Task: estimate the r2SCAN meta-GGA result for Sc₆InBi (#123).
Answer: energy above hull 49 meV/atom, cohesive energy 4.00 eV/atom, states at Fermi level 0.68 per eV per atom, unenhanced Sommerfeld coefficient 12.80 mJ/(mol K²), density 5.22 g/cm³ and formation energy with spin-orbit coupling -0.375 eV/atom

Task: estimate the r2SCAN meta-GGA result for Tl₂Mo₉S₁₁ (#148).
Answer: energy above hull 8 meV/atom, cohesive energy 4.73 eV/atom, states at Fermi level 0.38 per eV per atom, unenhanced Sommerfeld coefficient 19.6 mJ/(mol K²), density 5.97 g/cm³ and formation energy with spin-orbit coupling -0.742 eV/atom

Task: estimate the DFT (PBEsol) result for 2H-AlN.
Answer: lowest optical phonon at the zone centre (negative if imaginary) 234.4 cm⁻¹, mean linear thermal expansion coefficient at 300 K 2.992 10⁻⁶/K, thermal expansion coefficient across the c axis at 300 K 3.183 10⁻⁶/K, thermal expansion coefficient along the c axis at 300 K 2.611 10⁻⁶/K, mean Grüneisen parameter at 300 K 0.747 and heat capacity at constant pressure at 300 K 30.60 J/(mol K)
When AlN (P63mc) is measured, the linear thermal expansion coefficient is 4.3 10⁻⁶/K (ceramic, 298 to 673 K, 99.8% pure), the linear thermal expansion coefficient is 5.27 10⁻⁶/K (hexagonal, in the basal plane, 293 to 1073 K), the linear thermal expansion coefficient is 4.2 10⁻⁶/K (hexagonal, along c) and the heat capacity is 29.2 J/(mol K).

Q: What does PBEsol+DMFT give for TiCuAl (#74)?
A: The electronic heat capacity coefficient γ is 16.191 mJ/(mol K²).

Q: What does r²SCAN+rVV10 give for AsPO₄ (#62)?
A: The vibrational entropy (50 K) is 8.4 J/(mol K), the vibrational entropy (100 K) is 28.2 J/(mol K), the vibrational entropy (200 K) is 67.8 J/(mol K), the vibrational entropy (298 K) is 102.6 J/(mol K), the vibrational entropy (600 K) is 183.0 J/(mol K) and the vibrational entropy (1000 K) is 252.6 J/(mol K).

Q: What does r2SCAN meta-GGA give for Fe₂Ni₅ (#15)?
A: The energy above hull is 74 meV/atom, the cohesive energy is 4.71 eV/atom, the states at Fermi level is 0.88 per eV per atom, the unenhanced Sommerfeld coefficient is 14.49 mJ/(mol K²) and the density is 8.79 g/cm³.

Task: estimate the r2SCAN meta-GGA result for V₄Cr₃Ni (#47).
Answer: energy above hull 44 meV/atom, cohesive energy 4.27 eV/atom, states at Fermi level 0.67 per eV per atom, unenhanced Sommerfeld coefficient 12.56 mJ/(mol K²) and density 6.89 g/cm³

Q: What does r2SCAN meta-GGA give for Mn4Ni4Pt5 (I4/m)?
A: The energy above hull is 107 meV/atom, the cohesive energy is 5.00 eV/atom, the states at Fermi level is 0.77 per eV per atom, the unenhanced Sommerfeld coefficient is 23.5 mJ/(mol K²), the density is 13.44 g/cm³ and the formation energy with spin-orbit coupling is -0.375 eV/atom.